Calculated properties

| Crystal | Symmetry | System | Method | Remark | RPBE activation energy for CO dissociation from the gas phase [eV] | Dissociation barrier of adsorbed CO (RPBE) [eV] | CO dissociation TS energy (RPBE) [eV] | Final-state energy EFS for CO dissociation (adjacent fragments, RPBE) [eV] |
|---|---|---|---|---|---|---|---|---|
| Ni3B | Pnma | (010) surface plane | RPBE | on (010), C next to B and Ni, O to Ni | 0.89 | 2.55 | 0.89 | 0.08 |